When cubic perovskite PbCsCl3 is calculated with RPBE, the enthalpy of formation is -1.54 eV/atom.

We ran TM on scheelite WSrO4 and found that its enthalpy of formation is -2.69 eV/atom. In the lab, it shows a formation enthalpy of -393 kcal/mol (298 K).

When NbIr3AlSi in I4/mmm is calculated with r²SCAN, the enthalpy of formation is -0.80 eV/atom.

We ran GAM on Cd2Ca3P4 in C2/m and found that its enthalpy of formation is -0.37 eV/atom.